Computed values

LDA gives SiGe (#45) a volume of the unit cell of 307.5 Å³ and a number of atoms in the cell of 16.
r2SCAN gives NaLiSO4 (P1) a unit-cell volume of 84.28 Å³, a number of atoms in the cell of 7 and a volume per atom of 12.04 Å³.
PBEsol gives TaMn4Cd (F-43m) a volume of the unit cell of 307.4 Å³ and a number of formula units Z of 4.
PBEsol predicts that the Au-Ag-Al compound Au4Ag3Al (#123) has a unit cell volume of 132.5 Å³ and a number of formula units Z of 1.
TM predicts that beta-trisilicon tetranitride has a cell volume of 145.9 Å³ and a number of atoms in the cell of 14.
r2SCAN predicts that InGa3As4 (indium gallium arsenide) (#38) has a unit-cell volume (16 atoms) of 407.8 Å³.
r2SCAN predicts that Ba5Cu2Cr2O7Te2 (#139) has a volume of the unit cell (36 atoms) of 667.4 Å³.
PBE predicts that KAlW2O8 (potassium aluminum double tungstate) (#164) has a volume of the unit cell (Z = 1) of 201.6 Å³ and a volume per atom of 16.80 Å³.
r2SCAN gives TlIF4 (#15) a cell volume of 527.8 Å³ and a number of atoms in the cell of 24.
r2SCAN+rVV10 predicts that K2NpBr2Cl4 (#12) has a volume of the conventional unit cell of 560.9 Å³, a number of atoms in the cell of 18 and a volume per atom of 31.16 Å³.
optB88-vdW gives Sn7SiC8 (#156) a unit cell volume (16 atoms) of 270.9 Å³.
vdW-DF3-opt2 gives La5Te4I2 (#166) a cell volume (hexagonal axes) of 1168 Å³ and a number of atoms in the cell of 33.
LDA gives the Ta-W compound Ta3W5 (#229) a volume of the unit cell (Z = 2) of 255.0 Å³ and a volume per atom of 15.93 Å³.
r2SCAN gives the La-Li-Cu-Zn compound La2LiCuZn4 (#38) a cell volume V (Z = 2) of 311.6 Å³.
r2SCAN0 predicts that Y2Ge2O7 (P43212) has a conventional cell volume of 567.2 Å³, a number of atoms in the cell of 44 and a volume per atom of 12.89 Å³.
SevenNet-0 (machine-learned potential) gives Zr4C3N (#221) a volume of the unit cell of 103.7 Å³ and a number of formula units Z of 1.